Computed values

1. Zr2BiAs (R-3m): PET-MAD-S 1.6 (machine-learned potential) volume of the unit cell (hexagonal axes, 12 atoms) 279.2 Å³, volume per atom 23.27 Å³
2. SnSi4Ge3C2 (Imm2): HSE06 unit cell volume 344.8 Å³, number of formula units Z 2
3. Li2CdSiTe2Se2 (C2): r2SCAN unit-cell volume (Z = 2) 432.4 Å³, volume per atom 27.02 Å³
4. CaIn2Se4 (Cccm): r2SCAN+rVV10 cell volume V 766.6 Å³, number of atoms in the cell 28, volume per atom 27.38 Å³